First-principles data

At the HSE06 level, trigonal KMgCrBr₆ (P-31c) shows a size of the largest magnetic moment inside any chromium atomic sphere of 2.93 Bohr magnetons.
At the r2SCAN+U+rVV10 shifted to the HSE06 gap level, trigonal K₃AgCo₂Br₈ (P-3m1) shows a direct absorption onset at α = 1 μm⁻¹ of 3.88 eV, a calculated optical absorption onset relative to Eg of 0.42 eV, a direct absorption onset at α = 10 μm⁻¹ of 4.21 eV, an α_dir(589 nm) of 0.00 per μm and a η_max of an ideal 0.5 μm thick solar cell (direct transitions only) of 0.4 %.
At the PBEsol level, cubic CaLi₂Ga (Fm-3m) (remark: without LO-TO splitting) shows an ω_max(Γ) of 327 cm^-1.
According to mBEEF, Hf2TaNbGe2 (Immm) has a DOS near EF (about ±0.4 eV) of 0.462 states/eV per atom.